Computed values

| formula | symmetry | theory | highest direction-averaged hole power factor (PF), modeled by a fit to full matrix elements [μW/(cm K²)] | highest direction-averaged electron power factor (PF), modelled by a fit to full matrix elements [μW/(cm K²)] |
|---|---|---|---|---|
| InAlO3 | P63/mmc | a model fitted to full electron-phonon transport (PBEsol, on bands fitted to HSE06's) | 12 | 5.2 |